First-principles data

Compound, Space group, Case, Functional, Remark, Result, experimental value
Ac2Te2S, "Cmc21, No. 36", -, r2SCAN+rVV10, -, nearest-neighbour Ac–S distance 2.88 Å; nearest-neighbour Ac–Te distance 3.29 Å, -
hexagonal Rb3Bi, -, -, r2SCAN with spin–orbit coupling, "The undoped crystal's own electrons and holes change the coefficient by 10 μV/K or more up to 10²⁰ per cm³ at 300 K, up to 10²¹ at 600 K and up to 10²¹ at 900 K, and the second set's often at heavier doping and lower temperature too. Those values, of which some even have their sign reversed, hang on the overlap, and on giving electrons and holes the same relaxation time. r2SCAN can close a real gap. HSE06 gives these bands no gap", "intrinsic charge-carrier density (ni, 300 K) 7.3e+18 per cm³; intrinsic charge-carrier density (ni, 600 K) 2.6e+19 per cm³; intrinsic charge-carrier density (ni, 900 K) 5.5e+19 per cm³", -
Pa2ICl8, "C2/m, No. 12", -, r2SCAN+rVV10, -, electric field gradient (EFG) Vzz at iodine nuclei 28.6 ×10²¹ V/m²; I quadrupolar asymmetry parameter ηQ 0.21; magnitude of the I quadrupole coupling constant 475 MHz; frequency of the uppermost I NQR line 141 MHz, -
Pd5Pt2Cu, Immm, -, r2SCAN meta-GGA, -, bare conduction-electron plasma energy Ep 6.36 eV; lowest bare plasma energy over all polarisations 6.15 eV; plasmonic figure of merit −ε′/ε″ at 633 nm 1.1; fraction of incident sunlight absorbed by an opaque specimen 21 %; T_vis of a 10 nm film 23 %; hyperbolic spectral bandwidth Δ(ħω) 0.00 eV, -
Ag2MgSiTe4, "I-4, No. 82", -, r2SCAN+rVV10, -, shear modulus μ 14 GPa; modulus of elasticity 37 GPa, -
tantalum(IV) carbide, "R-3m, No. 166", (01-15) facet, r2SCAN meta-GGA, -, surface energy γ 2.6 J/m², TaC (phase not stated): mean surface energy = 1.29 J/m² (1373 K)
europium aluminium borate, "C2, No. 5", -, r2SCAN meta-GGA, -, magnetisation μ0M 0.38 T, -
NaFeAuI5, "C2/c, No. 15", -, r2SCAN+U+rVV10, -, net magnetization 0.0 μB per atom, -
Ru3Al2Si3, P-1, electrons, r2SCAN with spin–orbit coupling, "The undoped crystal's own electrons and holes change the coefficient by 10 μV/K or more up to 10¹⁸ per cm³ at 300 K, up to 10²⁰ at 600 K and up to 10²⁰ at 900 K, and the second set's often at heavier doping and lower temperature too. Those values, of which some even have their sign reversed, hang on the gap, and on giving electrons and holes the same relaxation time. HSE06 gives these bands a gap of 0.60 eV", S at carrier concentration 1e+18 cm⁻³ and T = 300 K -354 μV/K; S at carrier concentration 1e+19 cm⁻³ and T = 300 K -297 μV/K; S at carrier concentration 1e+20 cm⁻³ and T = 300 K -143 μV/K; S at carrier concentration 1e+21 cm⁻³ and T = 300 K -86 μV/K, -
Mg6Rh5Pd, "Cmmm, No. 65", -, r2SCAN meta-GGA, -, C_abs/V of a small sphere in water (400–700 nm) 24 μm²/μm³; C_abs/V of a small sphere in water (700–1350 nm) 6.4 μm²/μm³, -
BaCa2SeO6, R-3, -1% biaxial strain in the (0001) plane, r2SCAN meta-GGA, without LO-TO splitting, highest phonon wavenumber at q = 0 (without LO–TO splitting) 703 cm⁻¹, -
C22H26Cl2N6Pd, "P-1, No. 2", -, r2SCAN+rVV10, -, CBM effective mass 14.00 m_e, -